Calculations on RbKCu2C4 (P-4m2, No. 115) with rSCAN yield a volume of the conventional unit cell of 188.3 Å³, a number of formula units Z of 1 and a volume per atom of 23.54 Å³.

With r²SCAN, we obtain for NbRhPtCu (I-4m2, No. 119) a cell volume of 115.8 Å³ and a number of formula units Z of 2.

With GGA-PBE, we obtain for Hf4Os3Ir2Sb4 (P-43m, No. 215) a volume of the conventional unit cell (13 atoms) of 260.7 Å³.

Calculations on SrPdO2 (P4/mmm, No. 123) with GGA-PBEsol yield a volume of the unit cell of 55.40 Å³, a number of atoms in the cell of 4 and a volume per atom of 13.85 Å³.